DFT results

According to r2SCAN+D3(BJ), C4H16Cl4FeN2 (P21/c) (at 1 GPa) has a lowest zone-center optical phonon frequency (negative if imaginary) of 34.74 1/cm. According to SevenNet-l3i5 (machine-learned potential), AlCdCrF6 (P312) (keeping the CrCdInF6 lattice) has a lowest zone-center optical phonon frequency (negative if imaginary) of -41.07 1/cm. At the MACE-MPA-0 (machine-learned potential) level, Mg2Hg2ZnS5 (R3m) (-2.25% biaxial strain in the (11-20) plane) shows a lowest zone-center optical phonon frequency (negative if imaginary) of 20.39 1/cm. According to PBEsol, CrSnO2 (P63/mmc) has a lowest zone-center optical phonon frequency (negative if imaginary) of 35.73 1/cm. At the EAM (force field) level, AgPd3 (Pm-3m) (-0.75% biaxial strain parallel to (001)) shows a lowest zone-center optical phonon frequency (negative if imaginary) of 123.9 1/cm. At the r2SCAN level, AgBr5Pb2 (C2/c) (at 2 GPa) shows a lowest zone-center optical phonon frequency (negative if imaginary) of 24.58 1/cm, an average electronic part of the relative permittivity of 5.753 and a n_avg (long-wavelength limit, mean over directions) of 2.398. According to HSE06, CuGaSe2 (P3m1) has a lowest zone-center optical phonon frequency (negative if imaginary) of 47.17 1/cm. At the GFN1-xTB (tight binding) level, Al3AsInP3 (P3m1) (keeping the InGa3P3As lattice) shows a lowest zone-center optical phonon frequency (negative if imaginary) of 44.33 1/cm. At the r2SCAN+rVV10 level, W4Se5Te3 (P3m1) shows a lowest zone-center optical phonon frequency (negative if imaginary) of 14.43 1/cm. According to HSE06, As2BaCaLi2 (P-3m1) has a lowest zone-center optical phonon frequency (negative if imaginary) of 74.57 1/cm. According to r2SCAN, F2NbO8TaZr2 (P2) (+2.25% biaxial strain parallel to (001)) has a lowest zone-center optical phonon frequency (negative if imaginary) of 100.5 1/cm. According to r2SCAN, Li3Zn (Pm-3m) (keeping the ZnAg3 lattice) has a lowest zone-center optical phonon frequency (negative if imaginary) of 183.1 1/cm.